compound & symmetry & case & functional & result \\
\hline
CuGa5Se8 & P-42m & at 600 K & r²SCAN & phonon thermal conductivity 3.1 W/(m K); monoisotopic lattice thermal conductivity 3.1 W/(m K); lattice thermal conductivity at a grain size of 100 nm 2.0 W/(m K); phonon thermal diffusivity D_ph 1.8 mm²/s; isochoric heat capacity Cv 1.71 MJ/(m³ K); heat-capacity-weighted anharmonic phonon linewidth as a percentage of frequency 2.4 \\
MnIn2TiO6 & R3 & at 300 K & r²SCAN+U & κ_L,a 7.5 W/(m K); lattice thermal conductivity along [010] 7.5 W/(m K); lattice thermal conductivity along the c axis 7.2 W/(m K) \\
TaMg2N3 & Cmc2_1, #36 & absolute temperature 600 K & r²SCAN & phonon thermal conductivity 15 W/(m K); monoisotopic lattice thermal conductivity 15 W/(m K); lattice thermal conductivity at a grain size of 100 nm 8.5 W/(m K); phonon thermal diffusivity D_ph 5.3 mm²/s; isochoric heat capacity Cv 2.85 MJ/(m³ K); heat-capacity-weighted anharmonic phonon linewidth as a percentage of frequency 1.4 \\
RuGdO4 & C2/c, #15 & absolute temperature 300 K & r²SCAN & phonon thermal conductivity 7.6 W/(m K); monoisotopic lattice thermal conductivity 7.7 W/(m K); lattice thermal conductivity at a grain size of 100 nm 4.8 W/(m K); phonon thermal diffusivity D_ph 2.9 mm²/s; isochoric heat capacity Cv 2.61 MJ/(m³ K); heat-capacity-weighted anharmonic phonon linewidth as a percentage of frequency 1.5 \\
Nd3WO6(BO3) & P63 & at 600 K & r²SCAN & κ_L,a 1.6 W/(m K); lattice thermal conductivity along [010] 1.6 W/(m K); lattice thermal conductivity along the c axis 1.7 W/(m K) \\
AlGaS3 & Cmc2_1, #36 & absolute temperature 600 K & r²SCAN+rVV10 & κ_L,a 5.7 W/(m K); lattice thermal conductivity along [010] 0.89 W/(m K); lattice thermal conductivity along the c axis 5.7 W/(m K) \\
ZnSr2Ge2O7 & P-42_1m, #113 & absolute temperature 300 K & r²SCAN & phonon thermal conductivity 1.2 W/(m K); monoisotopic lattice thermal conductivity 1.2 W/(m K); lattice thermal conductivity at a grain size of 100 nm 1.0 W/(m K); phonon thermal diffusivity D_ph 0.54 mm²/s; isochoric heat capacity Cv 2.17 MJ/(m³ K); heat-capacity-weighted anharmonic phonon linewidth as a percentage of frequency 7.1 \\
Gd4GeO8 & Pnma, #62 & absolute temperature 300 K & r²SCAN & phonon thermal conductivity 2.8 W/(m K); monoisotopic lattice thermal conductivity 2.9 W/(m K); lattice thermal conductivity at a grain size of 100 nm 2.3 W/(m K); phonon thermal diffusivity D_ph 1.2 mm²/s; isochoric heat capacity Cv 2.34 MJ/(m³ K); heat-capacity-weighted anharmonic phonon linewidth as a percentage of frequency 2.3 \\
ilmenite SnTiO3 & - & absolute temperature 300 K & r²SCAN+rVV10 & phonon thermal conductivity 11 W/(m K); monoisotopic lattice thermal conductivity 11 W/(m K); lattice thermal conductivity at a grain size of 100 nm 4.7 W/(m K); phonon thermal diffusivity D_ph 5.0 mm²/s; isochoric heat capacity Cv 2.12 MJ/(m³ K); heat-capacity-weighted anharmonic phonon linewidth as a percentage of frequency 3.2 \\
betaI-lithium cobalt orthosilicate & - & absolute temperature 300 K & r²SCAN+U & κ_L,a 10 W/(m K); lattice thermal conductivity along [010] 11 W/(m K); lattice thermal conductivity along the c axis 14 W/(m K) \\
CaMg2SbAs & P3m1 & at 300 K & r²SCAN+rVV10 & phonon thermal conductivity 4.5 W/(m K); monoisotopic lattice thermal conductivity 4.6 W/(m K); lattice thermal conductivity at a grain size of 100 nm 3.0 W/(m K); phonon thermal diffusivity D_ph 3.0 mm²/s; isochoric heat capacity Cv 1.52 MJ/(m³ K); heat-capacity-weighted anharmonic phonon linewidth as a percentage of frequency 1.3 \\
2H-lanthanum(II) bromide & - & absolute temperature 300 K & r²SCAN+rVV10 & phonon thermal conductivity 4.7 W/(m K); monoisotopic lattice thermal conductivity 4.7 W/(m K); lattice thermal conductivity at a grain size of 100 nm 3.1 W/(m K); phonon thermal diffusivity D_ph 3.9 mm²/s; isochoric heat capacity Cv 1.21 MJ/(m³ K); heat-capacity-weighted anharmonic phonon linewidth as a percentage of frequency 0.90 \\
Ba6SrZr(BO3)6 & R-3 & at 300 K & r²SCAN & phonon thermal conductivity 1.5 W/(m K); monoisotopic lattice thermal conductivity 1.5 W/(m K); lattice thermal conductivity at a grain size of 100 nm 1.2 W/(m K); phonon thermal diffusivity D_ph 0.74 mm²/s; isochoric heat capacity Cv 1.97 MJ/(m³ K); heat-capacity-weighted anharmonic phonon linewidth as a percentage of frequency 3.0 \\
SnY2Se4 & C2/m, #12 & absolute temperature 300 K & r²SCAN+rVV10 & phonon thermal conductivity 1.1 W/(m K); monoisotopic lattice thermal conductivity 1.1 W/(m K); lattice thermal conductivity at a grain size of 100 nm 0.91 W/(m K); phonon thermal diffusivity D_ph 0.80 mm²/s; isochoric heat capacity Cv 1.37 MJ/(m³ K); heat-capacity-weighted anharmonic phonon linewidth as a percentage of frequency 4.9 \\
CrAlGeO6 & P4_2nm, #102 & absolute temperature 600 K & r²SCAN+U & phonon thermal conductivity 7.1 W/(m K); monoisotopic lattice thermal conductivity 7.2 W/(m K); lattice thermal conductivity at a grain size of 100 nm 5.5 W/(m K); phonon thermal diffusivity D_ph 1.7 mm²/s; isochoric heat capacity Cv 4.08 MJ/(m³ K); heat-capacity-weighted anharmonic phonon linewidth as a percentage of frequency 3.1 \\
VNICl3 & P-1, #2 & absolute temperature 300 K & r²SCAN+U+rVV10 & κ_L,a 1.4 W/(m K); lattice thermal conductivity along [010] 1.6 W/(m K); lattice thermal conductivity along the c axis 0.82 W/(m K) \\